[DFT-r2SCAN] monoclinic europium niobium technetium oxide Eu5Nb4TcO20 (space group No. 15): cell volume V (Z = 4) = 1566 Å³
[DFT-r2SCAN] rhombohedral Ca2PF (space group No. 166): cell volume (hexagonal axes, 12 atoms) = 250.4 Å³
[PBE+D3(BJ)] rhombohedral LiYPCl (space group No. 160): volume of the conventional unit cell (hexagonal axes, 12 atoms) = 254.8 Å³
[DFT-r2SCAN] brucite (magnesium dihydroxide): volume of the unit cell = 40.05 Å³, number of formula units Z = 1, volume per atom = 8.010 Å³